Within AM05, ZnHgPb$_{2}$O$_{6}$ (R3) is found to have a conventional cell volume (hexagonal axes) of 400.8 Å³ and a number of formula units Z of 3.

Ni$_{4}$AgZn$_{5}$ (P4/mmm) was studied in DFT (r2SCAN), where its conventional cell volume (10 atoms) equals 123.6 Å³.

La$_{2}$OTe$_{2}$ (Ibam) was studied in DFT (PBEsol), where its volume of the unit cell equals 544.1 Å³, its number of formula units Z equals 4 and its volume per atom equals 27.21 Å³.

MoSn4C5 (P3m1) was studied in r2SCAN+rVV10, where its conventional cell volume equals 154.2 Å³ and its number of atoms in the cell equals 10.